DFT results

Ca2Mn2Rh2AsP3 (C2, monoclinic)
functional: r²SCAN+rVV10
E_form: -0.85 eV atom⁻¹

CsCl-type YAu
functional: PBE
E_form: -0.88 eV atom⁻¹

La3FeGe (P4mm, tetragonal)
functional: RPA@r²SCAN
E_form: 0.03 eV atom⁻¹

WMoTe4 (Cmm2, orthorhombic), nanosheet, 1L
functional: HSE06
remark: doubtful: it includes the strain energy of another functional's geometry
E_form: -0.23 eV atom⁻¹